Crystal	Space group	Functional	Remark	Magnetic moment per formula unit [μB]
Cr1 Li3 O4	P212121, orthorhombic	r²SCAN+U	-	1.00
Be2CrF6	I4/m	r²SCAN+U	-	0.00
N1 O5 Ta2 Y1	Pc, monoclinic	HSEsol	-	0.00
Sr4Sm4Ga3AlO16	P1	rev-vdW-DF2	4f moments left out	0.00
Cl3 Hg4	C2/m, monoclinic	r²SCAN+rVV10	-	0.00
Fe1 Ga1 Ni1 Ti1	F-43m, cubic	PBEsol	not the ground state; doubtful	0.77
Al6 Co5 Fe5 Si4	I-4, tetragonal	r2SCAN	-	0.00
As2 In1 K2 Li1	Cmce, orthorhombic	r²SCAN+rVV10	-	0.00
Sc4Ni4Si7	I4/mmm	r2SCAN	-	0.00
Ag1 Cu1 Ga2 Se4	I-4, tetragonal	r2SCAN	-	0.00
FeOs2O6	P42/mnm	r2SCAN	-	0.00
Cu1 Fe31 Pd32	I4/mmm, tetragonal	r2SCAN	-	109.31
1:2 ordered perovskite Ba3MgNb2O9	-	r²SCAN+rVV10	-	0.00
Ba4 Mn3 Mo1 O12	R3m, rhombohedral	r²SCAN+U	the magnetic order is undecided	5.0
Mg1 Si1 Te3	R-3, rhombohedral	r²SCAN+rVV10	-	0.00
BaB2S4	P4/nbm	r2SCAN	-	0.00
Ba1 Cs1 O3 Rh1	C2/m, monoclinic	r2SCAN	-	0.00
B2 Co8 La1 Y1	P6/mmm, hexagonal	r2SCAN	-	8.57
Ag3 F8 Li2 Mn1	P1, triclinic	r2SCAN	another spin order may be lower	4.00
Ag1 In5 Pt4	P3m1, trigonal	r2SCAN	-	0.00
HfIn31Sb32	P-43m	r²SCAN+rVV10	the magnetic order is undecided	0.87
Co1 Ni1 Ti1	Imma, orthorhombic	TM	another spin order may be lower	0.56
CsKMoF6	F-43m	PW91	another spin order may be lower	2.00
Nb8C	I4/mmm	r2SCAN	-	0.00
B20 MnSi	-	optB88-vdW	-	0.91
Bi1 O19 Ta7	P-6c2, hexagonal	r2SCAN	-	0.00
La2 Mg1 Mn1 Se5	Cmc21, orthorhombic	r2SCAN	-	0.00
B2 Hf5 Ti2	Pmn21, orthorhombic	r2SCAN	-	0.00
Ba1 Co1 S2	P4/nmm, tetragonal	r2SCAN	other calculations of this phase find no net moment	1.69
Ag1 Co1 Cu1 Pd1	P3m1, trigonal	PBEsol	another spin order may be lower	1.94
LaSbS3	Pna21	r2SCAN	-	0.00
Mg4 Mn9 O13	R3m, rhombohedral	r²SCAN+U	-	0.00